Computed values

With DFT-r2SCAN, we obtain for Al1 In1 Pd3 (P2₁/m) a quadrupole coupling size (Al) of 11.0 MHz and a highest NQR line (Al) of 3.25 MHz.